r2SCAN shifted to the HSE06 gap run on BiF11Y2 (Ibam) finished: energy at which direct absorption first reaches 1 per micrometre = 3.90 eV, calculated onset energy in excess of the band gap Eg = 0.63 eV, energy at which direct absorption first reaches 10 per micrometre = 4.18 eV, optical absorption coefficient for vertical transitions at a wavelength of 589 nm = 0.00 per μm, ideal PCE at 0.5 μm absorber thickness (direct transitions only) = 0.5 %
r2SCAN shifted to the HSE06 gap run on RbAlTi2O6 (C2/c) finished: energy at which direct absorption first reaches 1 per micrometre = 4.91 eV, calculated onset energy in excess of the band gap Eg = 0.05 eV, energy at which direct absorption first reaches 10 per micrometre = 5.36 eV, optical absorption coefficient for vertical transitions at a wavelength of 589 nm = 0.00 per μm, ideal PCE at 0.5 μm absorber thickness (direct transitions only) = 0.0 %
r2SCAN+rVV10 shifted to the HSE06 gap run on C16H12ClNOS (P-1) finished: energy at which direct absorption first reaches 1 per micrometre = 3.89 eV, calculated onset energy in excess of the band gap Eg = 0.09 eV, energy at which direct absorption first reaches 10 per micrometre = 4.15 eV, optical absorption coefficient for vertical transitions at a wavelength of 589 nm = 0.00 per μm, ideal PCE at 0.5 μm absorber thickness (direct transitions only) = 0.1 %
r2SCAN shifted to the HSE06 gap run on Ho2S4Zn (Pnma) (remark: 4f levels left out) finished: energy at which direct absorption first reaches 1 per micrometre = 3.79 eV, calculated onset energy in excess of the band gap Eg = 0.45 eV, energy at which direct absorption first reaches 10 per micrometre = 4.20 eV, optical absorption coefficient for vertical transitions at a wavelength of 589 nm = 0.00 per μm, ideal PCE at 0.5 μm absorber thickness (direct transitions only) = 0.7 %
r2SCAN+rVV10 shifted to the HSE06 gap run on RbLiAl2Cl8 (R-3) finished: energy at which direct absorption first reaches 1 per micrometre = 7.15 eV, calculated onset energy in excess of the band gap Eg = 0.13 eV, energy at which direct absorption first reaches 10 per micrometre = 7.87 eV, optical absorption coefficient for vertical transitions at a wavelength of 589 nm = 0.00 per μm, ideal PCE at 0.5 μm absorber thickness (direct transitions only) = 0.0 %
r2SCAN+rVV10 shifted to the HSE06 gap run on C2H6CsNO4S2 (P21/c) finished: energy at which direct absorption first reaches 1 per micrometre = 7.89 eV, calculated onset energy in excess of the band gap Eg = 0.49 eV, energy at which direct absorption first reaches 10 per micrometre = 8.22 eV, optical absorption coefficient for vertical transitions at a wavelength of 589 nm = 0.00 per μm, ideal PCE at 0.5 μm absorber thickness (direct transitions only) = 0.0 %
r2SCAN+rVV10 shifted to the HSE06 gap run on C3H7Br2NO2Pb (P21/c) finished: energy at which direct absorption first reaches 1 per micrometre = 3.27 eV, calculated onset energy in excess of the band gap Eg = 0.05 eV, energy at which direct absorption first reaches 10 per micrometre = 3.76 eV, optical absorption coefficient for vertical transitions at a wavelength of 589 nm = 0.00 per μm, ideal PCE at 0.5 μm absorber thickness (direct transitions only) = 2.4 %
r2SCAN+U+rVV10 shifted to the HSE06 gap run on Cl8CrGa2 (C2/m) finished: energy at which direct absorption first reaches 1 per micrometre = 3.54 eV, calculated onset energy in excess of the band gap Eg = 0.05 eV, energy at which direct absorption first reaches 10 per micrometre = 6.69 eV, optical absorption coefficient for vertical transitions at a wavelength of 589 nm = 0.00 per μm, ideal PCE at 0.5 μm absorber thickness (direct transitions only) = 0.3 %